DFT results

r²SCAN gives TiTaRe in I4mm a unit cell volume of 97.14 Å³ and a number of atoms in the cell of 6. r²SCAN gives Cd4S2SeTe in I-4m2 a unit cell volume (16 atoms) of 369.4 Å³. PBEsol gives Au4 Sc3 Ta3 in P4/mmm a unit cell volume (10 atoms) of 183.1 Å³. PBE gives Al1 N4 Sc3 in Pm3̄m a unit cell volume of 86.98 Å³ and a number of formula units Z of 1. r2SCAN0 predicts that Cd1 Mg1 S2 in P4/mmm has a unit cell volume of 75.82 Å³ and a number of formula units Z of 1. PET-OMat-S (machine-learned potential) gives TaWTi2C4 in Pmm2 a unit cell volume of 87.18 Å³ and a number of atoms in the cell of 8. PBEsol predicts that Ga1 Mo1 Ru1 V1 in F4̄3m has a unit cell volume of 220.8 Å³ and a number of formula units Z of 4. SCAN+rVV10 predicts that Au1 Y1 in Cmcm has a unit cell volume of 185.4 Å³ and a number of formula units Z of 4. r²SCAN predicts that B4 Hf1 Ta1 in P6/mmm has a unit cell volume (6 atoms) of 56.81 Å³. r²SCAN gives C2 Gd1 O4 Ti4 in Cmc2₁ a unit cell volume of 469.9 Å³ and a number of atoms in the cell of 44. r²SCAN predicts that Ga9 Rh2 Y3 in Immm has a unit cell volume of 493.1 Å³, a number of formula units Z of 2 and a volume per atom of 17.61 Å³. PBE+D3 predicts that As4 Br3 Cl1 Mg8 in R3̄m has a unit cell volume (hexagonal axes, 48 atoms) of 1087 Å³.